First-principles data

the tetragonal Rb₂HgO₂(110)/fluorite CaF₂(110) interface was studied in r2SCAN+rVV10 with HSE06 band edges, where its barrier height for holes going from the film to the substrate equals 3.39 eV and its barrier height for electrons going from the substrate to the film equals -2.71 eV. tetragonal AgS₂Sc (No. 113) was studied in GGA-PBEsol, where its bulk modulus K equals 80 GPa.